r2SCAN meta-GGA run on Pd14InBi in P4/mmm (remark: metallic, and in good metals electrons carry most of the heat) finished: B/G = 4.16, longitudinal acoustic velocity = 4.30 km/s, transverse sound velocity = 1.83 km/s, average speed of sound = 2.07 km/s, TD = 246 K, minimum lattice thermal conductivity κ_min = 0.71 W/m-K
r2SCAN+rVV10 run on KNdTe4 in P4/nbm finished: B/G = 1.56, longitudinal acoustic velocity = 3.16 km/s, transverse sound velocity = 1.86 km/s, average speed of sound = 2.06 km/s, TD = 188 K, minimum lattice thermal conductivity κ_min = 0.36 W/m-K
r2SCAN+U+rVV10 run on Ni(NH3)2C2O4 in C2/c finished: B/G = 3.78, longitudinal acoustic velocity = 4.33 km/s, transverse sound velocity = 1.91 km/s, average speed of sound = 2.16 km/s, TD = 300 K, minimum lattice thermal conductivity κ_min = 0.99 W/m-K
r2SCAN+rVV10 run on tetragonal SrCa2AgN in P4/mmm (remark: metallic, and in good metals electrons carry most of the heat) finished: B/G = 1.81, longitudinal acoustic velocity = 4.67 km/s, transverse sound velocity = 2.64 km/s, average speed of sound = 2.93 km/s, TD = 301 K, minimum lattice thermal conductivity κ_min = 0.66 W/m-K
r2SCAN meta-GGA run on tetragonal Pt2FeGa in I4/mmm (remark: metallic, and in good metals electrons carry most of the heat) finished: B/G = 2.98, longitudinal acoustic velocity = 4.50 km/s, transverse sound velocity = 2.16 km/s, average speed of sound = 2.43 km/s, TD = 299 K, minimum lattice thermal conductivity κ_min = 0.84 W/m-K
r2SCAN meta-GGA run on In5Se in P4/mmm (remark: metallic, and in good metals electrons carry most of the heat) finished: B/G = 3.36, longitudinal acoustic velocity = 2.61 km/s, transverse sound velocity = 1.20 km/s, average speed of sound = 1.36 km/s, TD = 136 K, minimum lattice thermal conductivity κ_min = 0.32 W/m-K
r2SCAN+U run on rhombohedral TiV2MoO6 in R3 finished: B/G = 4.04, longitudinal acoustic velocity = 7.15 km/s, transverse sound velocity = 3.09 km/s, average speed of sound = 3.49 km/s, TD = 470 K, minimum lattice thermal conductivity κ_min = 1.5 W/m-K
r2SCAN meta-GGA run on tetragonal Ba2AuZn3Ge4 in P-4m2 (remark: metallic, and in good metals electrons carry most of the heat) finished: B/G = 1.82, longitudinal acoustic velocity = 3.88 km/s, transverse sound velocity = 2.18 km/s, average speed of sound = 2.43 km/s, TD = 258 K, minimum lattice thermal conductivity κ_min = 0.59 W/m-K
r2SCAN meta-GGA run on tetragonal NaNdO2 in I41/amd finished: B/G = 2.02, longitudinal acoustic velocity = 5.37 km/s, transverse sound velocity = 2.93 km/s, average speed of sound = 3.27 km/s, TD = 391 K, minimum lattice thermal conductivity κ_min = 1.0 W/m-K
r2SCAN meta-GGA run on cubic ZrRhAs in F-43m finished: B/G = 2.51, longitudinal acoustic velocity = 5.54 km/s, transverse sound velocity = 2.82 km/s, average speed of sound = 3.16 km/s, TD = 355 K, minimum lattice thermal conductivity κ_min = 0.88 W/m-K
r2SCAN meta-GGA run on tetragonal ScHf2Ru3 in P4/mmm (remark: metallic, and in good metals electrons carry most of the heat) finished: B/G = 1.98, longitudinal acoustic velocity = 5.21 km/s, transverse sound velocity = 2.86 km/s, average speed of sound = 3.19 km/s, TD = 372 K, minimum lattice thermal conductivity κ_min = 0.93 W/m-K
r2SCAN meta-GGA run on YNbGe in I4/mmm (remark: metallic, and in good metals electrons carry most of the heat) finished: B/G = 2.14, longitudinal acoustic velocity = 5.06 km/s, transverse sound velocity = 2.72 km/s, average speed of sound = 3.03 km/s, TD = 327 K, minimum lattice thermal conductivity κ_min = 0.76 W/m-K